* Ga$_{3}$ZnY$_{4}$ (space group Pmm2, No. 25): r2SCAN, with independent particles extinction coefficient k of the film at 365 nm 1.71, Re(ñ) of the film at 365 nm 2.23
* Bi$_{2}$BaCs (space group Pmmm, No. 47): r2SCAN, with independent particles extinction coefficient k of the film at 365 nm 1.58, Re(ñ) of the film at 365 nm 2.60
* Bi$_{2}$ZnCdLi$_{2}$ (space group P$\bar{4}$m2, No. 115): r2SCAN+rVV10, with independent particles extinction coefficient k of the film at 365 nm 2.74, Re(ñ) of the film at 365 nm 3.85
* Nb$_{4}$ScC$_{4}$ (space group I4/m, No. 87): r2SCAN, with independent particles extinction coefficient k of the film at 365 nm 2.00, Re(ñ) of the film at 365 nm 2.63
* Ir3ZnGa4 (space group P-4n2): r2SCAN, with independent particles extinction coefficient k of the film at 365 nm 2.63, Re(ñ) of the film at 365 nm 3.08
* TaVO4 (space group I41md): r2SCAN with the gap of HSE06, with independent particles extinction coefficient k of the film at 365 nm 1.00, Re(ñ) of the film at 365 nm 2.16
* HfTiNi2Ge2 (space group P-4m2): r2SCAN with the gap of HSE06, with independent particles extinction coefficient k of the film at 365 nm 2.72, Re(ñ) of the film at 365 nm 3.65
* Al$_{2}$Mo$_{3}$Ge$_{4}$ (space group C2, No. 5): r2SCAN, with independent particles extinction coefficient k of the film at 365 nm 2.45, Re(ñ) of the film at 365 nm 3.88
* Mo2Re2CN (space group P-6m2): r2SCAN, with independent particles extinction coefficient k of the film at 365 nm 2.97, Re(ñ) of the film at 365 nm 4.23
* CsBa2Bi2O7 (space group I4mm): r2SCAN, with independent particles extinction coefficient k of the film at 365 nm 0.52, Re(ñ) of the film at 365 nm 2.09
* monoclinic tungsten(IV) oxide (space group P2$_{1}$/c, No. 14): r2SCAN+U with the gap of HSE06, with independent particles extinction coefficient k of the film at 365 nm 0.99, Re(ñ) of the film at 365 nm 2.88